Simulation summary

At the Boltzmann equation in r²SCAN level, Ag6SiO4(SO4) (I41/amd) (remark: without scattering by electrons) shows a r2SCAN anisotropy ratio (max/min) of the lattice thermal conductivity κ<sub>L</sub> at 300 K of 1.23, a smallest principal value of the lattice thermal conductivity tensor at 300 K calculated with the r²SCAN functional of 1.20 W/mK and a Tr(κ<sub>L</sub>)/3 at 300 K from DFT (r2SCAN) and the Boltzmann transport equation of 1.30 W/mK.
According to Boltzmann equation in r²SCAN, Cu<sub>3</sub>InTe<sub>4</sub> (P-4m2) (remark: without scattering by electrons; metallic, and in good metals electrons carry most of the heat; the lattice part leaves out scattering by electrons, so may be too high) has a r2SCAN anisotropy ratio (max/min) of the lattice thermal conductivity κ<sub>L</sub> at 300 K of 1.49, a smallest principal value of the lattice thermal conductivity tensor at 300 K calculated with the r²SCAN functional of 5.25 W/mK and a Tr(κ<sub>L</sub>)/3 at 300 K from DFT (r2SCAN) and the Boltzmann transport equation of 6.97 W/mK.